orthorhombic TiIr2 in Pnma / r2SCAN / unit cell volume (Z = 4) 174.4 Å³
tetragonal BaSnO2S in P4/mmm / RPBE / volume of the unit cell (Z = 1) 97.88 Å³
cubic Rb2PtH6 in Fm-3m / MACE-MPA-0 (machine-learned potential) / cell volume V (36 atoms) 611.2 Å³ / volume per atom 16.98 Å³
alpha-GeS / LDA / cell volume V 150.9 Å³ / number of atoms in the cell 8 / volume per atom 18.86 Å³
MgCu4Sn-type YMgNi4 / r2SCAN / unit-cell volume 334.8 Å³ / number of formula units Z 4 / volume per atom 13.95 Å³
hexagonal FePdNi in P-6m2 / HISS / volume of the conventional unit cell (3 atoms) 40.15 Å³
trigonal Li6ZnV3O3H6F23 in P3 / HSE06 / cell volume (Z = 1) 585.1 Å³
orthorhombic KBC7 in Amm2 / PBEsol / conventional cell volume 234.7 Å³ / number of atoms in the cell 18